| formula | space group | system | functional | lowest energy found relative to the nearest-neighbour configuration for defects 4.65 Å apart in charge state +1 [eV] |
|---|---|---|---|---|
| HfSiO4 | I41/amd | P on Si's site next to Ti on Hf's site | r²SCAN | 0.07 |